Calculated properties

Task: estimate the GGA-PBEsol result for ZrNbW₂C₂ (zirconium niobium tungsten carbide) (Pm, #6).
Answer: formation energy per atom -0.4 eV per atom

Q: What does r2SCAN+rVV10 with HSE06 band edges give for monolayer PtTeSe stacked on monolayer WSSe (remark: this method failed a lab check: barrier for holes)?
A: The valence-band edge of WSSe above that of PtTeSe is 0.348 eV.

Q: What does r²SCAN give for Y₂O₂Se (yttrium oxyselenide) (P3̄m1, #164) (-3% axial strain in the [112̄0] direction)?
A: The lattice parameter a is 3.833 Å, the c is 6.856 Å, the mass per unit volume is 5.613 g/cm³, the average distance from each atom to its closest neighbor is 2.394 Å, the minimum distance from Y to its nearest neighbors is 2.256 Å and the distance from Y to its farthest first-shell neighbor is 2.293 Å.

Q: What does GGA-PBEsol give for a (1 1 0)-oriented surface of Sc₃Si (scandium silicide) (Pnma, #62) (film thickness 8.2 Å)?
A: The E_surf is 1.5 J/m².